CoMn(PO4)2 (P1) / DFT-HSE06 / sizes of the largest moments within atomic spheres (Mn) 3.29 μB / sizes of the largest moments within atomic spheres (Co) 3.12 μB / sizes of the largest moments within atomic spheres (O) 0.11 μB
C11H10ClCuN3O2 (P-1) / DFT-HSE06 / sizes of the largest moments within atomic spheres (Cu) 0.73 μB
tetragonal Ba2CuUO6 (I4/mmm, No. 139) / DFT-HSE06 / sizes of the largest moments within atomic spheres (Cu) 0.74 μB
rhombohedral AuNb4Te8 (R-3m, No. 166) / DFT-HSE06 / sizes of the largest moments within atomic spheres (Nb) 0.41 μB
CaFe2I8 (C2/m) / DFT-HSE06 / sizes of the largest moments within atomic spheres (Fe) 3.86 μB / sizes of the largest moments within atomic spheres (I) 0.15 μB
triclinic NaCu2HfCl8 (P-1, No. 2) / DFT-HSE06 / sizes of the largest moments within atomic spheres (Cu) 0.36 μB
Sr2InMoO6 (P21/c) / DFT-HSE06 / sizes of the largest moments within atomic spheres (Mo) 0.51 μB
hexagonal Rb5PdAs2 (P6_3/mmc, No. 194) / DFT-HSE06 / sizes of the largest moments within atomic spheres (Pd) 0.27 μB / sizes of the largest moments within atomic spheres (As) 0.14 μB